First-principles data

Compound & Space group & Theory & Result \\
\hline
Y$_7$Cu$_{15}$ZnTaO$_{32}$ & P1, no. 1 & r2SCAN+U & volume of the conventional unit cell 602.0 Å³; number of formula units Z 1 \\
Be2Ir4GaAl & R-3m & PET-OMat-S (machine-learned potential) & unit-cell volume (hexagonal axes, 24 atoms) 302.1 Å³ \\
CsSnSbF6 & P3 & r²SCAN & unit-cell volume (Z = 1) 185.1 Å³; volume per atom 20.57 Å³ \\
bismuth gallium fluoride (BiGaF$_6$) & R$\bar{3}$, no. 148 & PBE0+SOC & conventional cell volume (hexagonal axes) 394.2 Å³; number of formula units Z 3 \\